{"formula": "Ga2Ir2La", "sg": "P4/nmm, no. 129", "case": "face: (0 0 1)", "xc": "r2SCAN", "proportion of the equilibrium crystal habit covered by {001} faces [%]": 2.5}